{"formula": "La5Te5S", "sg": "C2/m, no. 12", "xc": "r2SCAN+rVV10", "average Bader charge of La [e]": 1.60, "average Bader charge of Te [e]": -1.28, "average Bader charge of S [e]": -1.58}